DFT results

| Crystal | Symmetry | Method | Average Bader volume of Pt [Å³] | Average Bader volume of Ti [Å³] | Average Bader volume of S [Å³] |
|---|---|---|---|---|---|
| PtTi₄S₈ | C2/m | r²SCAN | 17.0 | 8.9 | 23.0 |